Calculated properties

| Compound | Space group | Case | Method | Remark | Result |
|---|---|---|---|---|---|
| tetragonal Sr₂RhIr₃Si₄ | #115 | - | r²SCAN | - | Fermi-level density of states 0.42 per eV per atom |
| BaNb4O10 | P1 | - | Boltzmann equation in r2SCAN | - | wave-like tunneling fraction of the lattice thermal conductivity at 300 K calculated with r2SCAN 10.57 %; mean relative phonon linewidth at 300 K (r2SCAN) 2.0 % |
| tetragonal Al₂MoO₆ | #136 | aluminum self-interstitial | HSE06 | - | E(3+/2+) - E_VBM 1.67 eV; E_CBM - E(3+/2+) 0.53 eV |
| amorphous 53.8Al₂O₃–18.5ZrO₂–16.9BaO–10.8SiO₂ (mol%) | - | - | r2SCAN+rVV10 | a learned potential made the glass | density 3.67 g/cm3 |
| hexagonal Tb₂Co₂I | #194 | - | r²SCAN | 4f levels left out | electronic density of states N(E_F) with SO coupling 0.46 per eV per atom |
| rhombohedral Mo₅Al₂C₃ | #166 | - | PET-OMat-S (machine-learned potential) | without LO-TO splitting | ω_max(Γ) 613 1/cm |
| orthorhombic MnFeGa₂Rh₄O₁₂ | #25 | - | r2SCAN+U, by a search for non-collinear orders | - | net magnetisation with non-collinear spins allowed 0.00 μB per formula unit |
| cubic KPdF₃ | #221 | - | r²SCAN | - | maximum local spin magnetic moment μ_spin within a sphere 1.21 μ_B |